First-principles data

## tetragonal Mg1 Na1 Sb1 (P4/nmm, No. 129)
r2SCAN+rVV10 results
K_0: 30 GPa

## film of NaCl-type NdS (100) on orthorhombic BaB₂Se₆ (001)
r2SCAN+rVV10 results
remark: this method failed a lab check: work of separation
ideal work of separation: 1.28 J/m²

## rhombohedral O6 Sc2 Sn1 Zn1 (R3, No. 146), -1% uniaxial strain parallel to [0001]
DD-r2SCANH results
calculated direct band gap: 5.895 eV

## tetragonal In2 Se4 Te1 (I4/m, No. 87)
r2SCAN+rVV10 results
pressure coefficient of the highest-frequency mode: 4.4 cm-1/GPa
Gruneisen parameter of the highest phonon mode: 0.45
lowest mode gamma of vibrations at 50 cm-1 or higher: -0.5
B_0: 25 GPa

## orthorhombic Cd1 Hg1 S1 Te1 (Pmm2, No. 25)
r2SCAN+SOC results
formation enthalpy: -0.46 eV per atom

## tetragonal In3 Pt4 Sb1 Sr2 (P4̄m2, No. 115)
r2SCAN meta-GGA results
plasma frequency: 4.09 eV
r.m.s. Fermi speed: 6.66 ×10⁵ m/s
ρ_0λ product: 20.5 ×10⁻¹⁶ Ω m²
lowest Drude plasma frequency: 2.17 eV
maximum plasma frequency: 4.76 eV
figure of merit ρλ along the optimal transport axis: 15.2 ×10⁻¹⁶ Ω m²

## rhombohedral Ca3 Mo1 N8 Ta3 (R3̄m, No. 166)
r2SCAN meta-GGA results
formation enthalpy: -1.24 eV per atom

## orthorhombic Ni1 V1 Zr1 (Amm2, No. 38)
r2SCAN meta-GGA results
per-atom electron population of the occupied Zr(4d) states: 3.2
Zr 4d-band center vs. E_F (occupied states): -1.90 eV
per-atom electron population of the occupied V(3d) states: 4.0
V 3d-band center vs. E_F (occupied states): -1.48 eV
per-atom electron population of the occupied Ni(3d) states: 8.8
Ni 3d-band center vs. E_F (occupied states): -2.33 eV

## Sr4AuIn (Pnma)
r2SCAN meta-GGA results
indium electric field gradient (V_zz): 15.7 ×10²¹ V/m²
electric field gradient asymmetry η at the indium nucleus: 0.34
modulus of the indium nuclear quadrupole coupling e²Qq/h: 294 MHz
highest zero-field quadrupole resonance frequency of the In nuclei: 48.5 MHz

## monoclinic Sc1 Se6 Y5 (C2/m, No. 12)
r2SCAN meta-GGA results
elastic stiffness constant C11: 133 GPa
elastic stiffness constant C12: 48.0 GPa
elastic stiffness constant C13: 71.7 GPa
elastic stiffness constant C22: 133 GPa
elastic stiffness constant C23: 72.1 GPa
elastic stiffness constant C33: 108 GPa

## tetragonal Mn₂Au (001) on rhombohedral MgAl₂Se₄ (0001), fit 2
r2SCAN+rVV10 with HSE06 band edges results
remark: this method failed a lab check: a barrier's change between two metals on one substrate
Schottky barrier height for electrons: 0.0638 eV
Schottky barrier height for holes: 1.89 eV

## monoclinic Ge1 O5 Sc5 (C2/m, No. 12)
r2SCAN meta-GGA results
mean atomic volume: 14.5 Å3/atom

## rhombohedral Sn2 Te3 (R3̄m, No. 166)
GGA-PBEsol results
mass per unit volume: 6.77 g/cm^3
E_hull (compound itself excluded from the hull): 21 meV per atom
N(E_F): 0.46 per eV per atom

## amorphous Y55Zr25Al20 oxide
r2SCAN with HSE06's shift results
remark: a learned potential made the glass
calculated optical gap E_opt from Tauc extrapolation: 5.342 eV
refractive index at 633 nm: 1.970

## monoclinic Hg3 Se2 Te1 (Cc, No. 9)
r2SCAN + SOC results
remark: The undoped crystal's own electrons and holes change the coefficient by 10 μV/K or more up to 10¹⁹ per cm³ at 300 K, up to 10²⁰ at 600 K and up to 10²⁰ at 900 K, and the second set's often at heavier doping and lower temperature too. Those values, of which some even have their sign reversed, hang on the gap, and on giving electrons and holes the same relaxation time. r2SCAN can close a real gap. HSE06 gives these bands a gap of 0.01 eV
intrinsic Seebeck coefficient along the direction of highest electrical conductivity at 300 K: -42 uV/K
intrinsic Seebeck coefficient along the direction of highest electrical conductivity at 600 K: -40 uV/K
intrinsic Seebeck coefficient along the direction of highest electrical conductivity at 900 K: -35 uV/K
intrinsic S at T = 300 K along the principal axis with the second-largest σ: -59 uV/K
intrinsic S at T = 600 K along the principal axis with the second-largest σ: -53 uV/K
intrinsic S at T = 900 K along the principal axis with the second-largest σ: -46 uV/K

## LaH2I (R-3m)
r2SCAN+rVV10 results
electron affinity of the monolayer: 3.77 eV
layer thickness between outermost atomic planes: 7.91 angstrom
layer strain upon isolation from the bulk: 0.0 %
bulk interlayer spacing: 11.36 angstrom
closest interlayer contact distance: 4.19 angstrom

## Cu8Ga2Al (C2/m)
r2SCAN meta-GGA results
formation enthalpy: -0.12 eV per atom

## CoSiF6 (R-3)
r2SCAN+U results
root mean square atomic displacement (Co, ∥ c, 298 K): 0.083 angstrom
rms thermal displacement of Co atoms normal to the c axis at 298 K: 0.081 angstrom
root mean square atomic displacement (Si, ∥ c, 298 K): 0.072 angstrom
rms thermal displacement of Si atoms normal to the c axis at 298 K: 0.077 angstrom
root mean square atomic displacement (F, ∥ c, 298 K): 0.104 angstrom
rms thermal displacement of F atoms normal to the c axis at 298 K: 0.103 angstrom

## orthorhombic In1 La1 Te2 (Amm2, No. 38)
r2SCAN + SOC results
remark: The undoped crystal's own electrons and holes change the coefficient by 10 μV/K or more up to 10¹⁹ per cm³ at 600 K and up to 10²⁰ at 900 K, and the second set's often at heavier doping and lower temperature too. Those values, of which some even have their sign reversed, hang on the gap, and on giving electrons and holes the same relaxation time. r2SCAN usually makes a gap too narrow. HSE06 gives these bands a gap of 0.41 eV
undoped a-axis Seebeck coefficient at 300 K: -361 uV/K
undoped a-axis Seebeck coefficient at 600 K: -197 uV/K
undoped a-axis Seebeck coefficient at 900 K: -129 uV/K
Seebeck coefficient along b at zero doping and T = 300 K: 86 uV/K
Seebeck coefficient along b at zero doping and T = 600 K: 88 uV/K
Seebeck coefficient along b at zero doping and T = 900 K: 77 uV/K

## tetragonal C1 In1 Lu1 Ti2 (P4/mmm, No. 123), lattice parameters set to ScTi₂InC values
GGA-PBEsol results
softest optical mode frequency at q = 0 (negative if unstable): 118.4 cm-1

## D023-ZrGa₃
r2SCAN meta-GGA results
average Bader volume per Zr atom: 14.9 Å^3
average Bader volume per Ga atom: 17.8 Å^3

## rhombohedral Be1 Mg6 Se3 Te4 (R3m, No. 160)
PET-MAD-S 1.6 (machine-learned potential) results
softest optical mode frequency at q = 0 (negative if unstable): 21.66 cm-1

## Sr2Mg4Ag3Zn (P-4m2)
r2SCAN meta-GGA results
color coordinate L*: 93
color coordinate a*: 0.00
b* (CIELAB color): 3
chroma (C*_ab): 3

## rhombohedral Cd4 Mg1 S2 Se3 (R3m, No. 160), lattice parameters set to MgZn₄S₂Se₃ values
GGA-PBEsol results
softest optical mode frequency at q = 0 (negative if unstable): -31.29 cm-1

## C9H11NO3 (P1), at 1 GPa
HSE06+D3(BJ) results
calculated band-gap energy: 4.60 eV

## orthorhombic B4 Cr1 Mn1 (Immm, No. 71)
r2SCAN meta-GGA results
optical reflectivity R at 450 nm: 49 %
optical reflectivity R at 550 nm: 46 %
optical reflectivity R at 633 nm: 48 %
optical reflectivity R at 650 nm: 48 %

## ZnPb3Se4 (Pm-3m)
EV93 results
R(589 nm): 45.84 %
refractive index at 589 nm: 4.114
Im(ñ) at 589 nm: 2.057
refractive index at 193 nm: 1.020
Im(ñ) at 193 nm: 1.558

## monoclinic S1 Se2 Sr6 Te3 (C2/m, No. 12)
r2SCAN+rVV10 results
selenium electric field gradient (V_zz): -2.45 ×10²¹ V/m²
electric field gradient asymmetry η at the selenium nucleus: 0.28
sulfur electric field gradient (V_zz): -1.05 ×10²¹ V/m²
electric field gradient asymmetry η at the sulfur nucleus: 0.61
modulus of the sulfur nuclear quadrupole coupling e²Qq/h: 1.76 MHz
highest zero-field quadrupole resonance frequency of the S nuclei: 0.936 MHz

## monoclinic As2 Mg1 O8 Zn2 (P2₁/c, No. 14)
r2SCAN meta-GGA results
electron Fröhlich coupling constant: 2.07
binding energy of the electron polaron: 120 meV
polaronic electron mass: 0.58 m_e
mean polar LO phonon energy: 56 meV

## orthorhombic Cd1 Mg1 O4 Pb1 (Imma, No. 74)
r2SCAN meta-GGA results
mean atomic volume: 13.4 Å3/atom

## tetragonal La1 N1 Ru1 Si1 (P4/nmm, No. 129)
r2SCAN meta-GGA results
average partial charge on lanthanum by Bader partitioning: 1.82 e
average partial charge on ruthenium by Bader partitioning: -1.08 e
average partial charge on silicon by Bader partitioning: 1.29 e
average partial charge on nitrogen by Bader partitioning: -2.03 e

## cubic Ga1 Mn6 N2 Ni1 (Fm3̄m, No. 225)
r2SCAN meta-GGA results
magnetic polarization J: 2.03 T
Fermi-level spin polarization: -28 %